Calculations on LaAuZn2Ga intermetallic (I-4m2) with DFT (r2SCAN) (remark: without LO-TO splitting) yield a highest zone-center phonon of 213 cm⁻¹.